DFT results

* pseudobrookite-type CoO$_{5}$Ti$_{2}$: r2SCAN+U volume of the conventional unit cell 367.4 Å³, number of atoms in the cell 32
* In$_{5}$MoTi$_{6}$ in C2/m: r2SCAN meta-GGA unit cell volume 446.4 Å³, number of atoms in the cell 24
* Hf2TiN3 in Immm: DFT (PBEsol) cell volume (Z = 2) 129.0 Å³
* zinc-blende BeS: DFT (PBEsol) unit-cell volume (8 atoms) 113.1 Å³
* CoCu$_{2}$S$_{4}$ in Imma: DFT (PBEsol) cell volume V (Z = 4) 427.4 Å³
* wurtzite CuI: AM05 volume of the unit cell 109.7 Å³, number of atoms in the cell 4, volume per atom 27.42 Å³
* Cu$_{2}$KO$_{4}$P in I$\bar{4}$2m: MACE-MPA-0 (machine-learned potential) cell volume V 201.1 Å³, number of formula units Z 2
* B$_{6}$H$_{4}$N$_{4}$Sc$_{9}$ in P3m1: r2SCAN meta-GGA cell volume V 233.7 Å³, number of formula units Z 1
* Pb$_{3}$Si$_{2}$Sn$_{5}$ in Cm: DFT (PBEsol) volume of the unit cell (20 atoms) 663.0 Å³
* Au$_{3}$BaGa in I4mm: MACE-MPA-0 (machine-learned potential) unit-cell volume (10 atoms) 244.4 Å³
* Pt2I3Cl in P21/c: r2SCAN+rVV10 unit cell volume (24 atoms) 719.8 Å³
* Pd$_{2}$YZn$_{3}$ in P6/mmm: HSE06 hybrid DFT volume of the conventional unit cell (Z = 1) 103.6 Å³
* ordered Hf$_{0.5}$Zr$_{0.5}$ScGa$_{2}$Sb$_{2}$ in I4mm: HSE06 hybrid DFT volume of the unit cell 523.0 Å³, number of atoms in the cell 24
* PdV$_{2}$ in Fmmm: DFT (PBEsol) unit-cell volume 161.7 Å³, number of atoms in the cell 12
* CsH$_{6}$KSi in F$\bar{4}$3m: r2SCAN meta-GGA cell volume V (36 atoms) 556.5 Å³
* BiCuS$_{2}$ in C2/m: r2SCAN+D4 unit cell volume (Z = 4) 349.3 Å³
* MgLi₂SiTe₄ in I4̄2m, tetragonal: DFT (PBEsol) cell volume (16 atoms) 473.1 Å³, volume per atom 29.57 Å³
* Te-I: CHGNet 0.3.0+D3(BJ) (machine-learned potential) cell volume (3 atoms) 100.7 Å³
* ordered Zn$_{0.25}$Cd$_{0.75}$Se$_{0.25}$Te$_{0.75}$ in Pmm2: DFT (PBEsol) cell volume V (8 atoms) 247.5 Å³
* Mo2N in I41/amd: r2SCAN meta-GGA unit cell volume 143.4 Å³, number of formula units Z 4
* CrSe$_{6}$Ta$_{2}$ in C2/m: rVV10 volume of the unit cell (18 atoms) 416.8 Å³
* GaNiO$_{3}$ in R3c: r2SCAN+U cell volume V (hexagonal axes, Z = 6) 281.7 Å³, volume per atom 9.390 Å³
* Li5NCl2 in R-3m: r2SCAN+D3(BJ)-ATM volume of the unit cell (hexagonal axes) 317.0 Å³, number of formula units Z 3
* Ba$_{2}$PdZn$_{5}$ in Cmcm: r2SCAN meta-GGA unit cell volume 739.8 Å³, number of formula units Z 4
* Al$_{2}$CuMo in P4/mmm: r2SCAN meta-GGA volume of the conventional unit cell 56.27 Å³, number of formula units Z 1
* Cl$_{4}$CsTl$_{3}$ in Im$\bar{3}$m: r2SCAN+rVV10 cell volume V (Z = 2) 464.3 Å³
* CdSc2O4 in Fd-3m: MACE-MPA-0+D3(BJ) (machine-learned potential) unit cell volume 728.9 Å³, number of formula units Z 8
* B2 RuZr: DFT (PBE) unit cell volume 34.94 Å³, number of atoms in the cell 2
* MoS$_{3}$SeW in P3m1: PBE+D3(BJ) unit cell volume 107.3 Å³, number of formula units Z 1
* BiGeMg$_{10}$ in C2: vdW-DF-C09 cell volume V 543.5 Å³, number of atoms in the cell 24
* Na3BaMo4O12 in Im-3: r2SCAN meta-GGA volume of the unit cell 475.2 Å³, number of atoms in the cell 40, volume per atom 11.88 Å³
* ordered CuTlSi$_{0.5}$Ge$_{0.5}$Se$_{4}$ in C2: SevenNet-0+D3(BJ) (machine-learned potential) unit cell volume 717.2 Å³, number of atoms in the cell 28, volume per atom 25.62 Å³